DFT results

Compound  Symmetry  Theory  Result
Mn<sub>3</sub>Ir  Fm-3m  MACE-MPA-0 (machine-learned potential)  unit cell volume 208.4 Å³; number of formula units Z 4
TiNi  Pnma  r2SCAN  unit cell volume 106.9 Å³; number of atoms in the cell 8; volume per atom 13.36 Å³
Ba<sub>8</sub>Ga<sub>3</sub>FeSe<sub>4</sub>  Cm  SevenNet-l3i5 (machine-learned potential)  unit cell volume (Z = 2) 1261 Å³; volume per atom 39.42 Å³
Pt<sub>6</sub>InSb  P4/mmm  PET-MAD-S 1.6 (machine-learned potential)  unit cell volume (Z = 1) 131.4 Å³; volume per atom 16.43 Å³
Au4Cu  I4/mmm  PBEsol  unit cell volume (Z = 2) 158.9 Å³
ScPt<sub>6</sub>Sn  Fm-3m  r2SCAN  unit cell volume (32 atoms) 512.6 Å³; volume per atom 16.02 Å³
KHCl2  I4/mcm  PBEsol  unit cell volume 369.5 Å³; number of atoms in the cell 16
La3BiN  Pm-3m  r2SCAN+rVV10  unit cell volume (5 atoms) 132.1 Å³
TlBiSe<sub>2</sub>  R-3m  PBEsol  unit cell volume (hexagonal axes, Z = 3) 345.4 Å³
1T-HfS<sub>2</sub>  P-3m1  MACE-MPA-0+D3(BJ) (machine-learned potential)  unit cell volume (Z = 1) 64.77 Å³
MnFe<sub>2</sub>  Fmmm  PET-OMat-S (machine-learned potential)  unit cell volume 134.8 Å³; number of atoms in the cell 12
InNbF<sub>8</sub>  Amm2  r2SCAN+rVV10  unit cell volume 240.9 Å³; number of atoms in the cell 20; volume per atom 12.05 Å³
Ca<sub>2</sub>BiSbO<sub>6</sub>  R-3  PBEsol  unit cell volume (hexagonal axes) 422.4 Å³; number of atoms in the cell 30
Cu3Au-type Mn<sub>3</sub>Sb  -  PBE  unit cell volume (4 atoms) 58.44 Å³; volume per atom 14.61 Å³
In<sub>3</sub>GaAs<sub>2</sub>P<sub>2</sub>  Pmm2  HISS  unit cell volume 200.6 Å³; number of formula units Z 1; volume per atom 25.08 Å³
Hg3ZnSeTe3  Pmm2  HSE06  unit cell volume (8 atoms) 257.0 Å³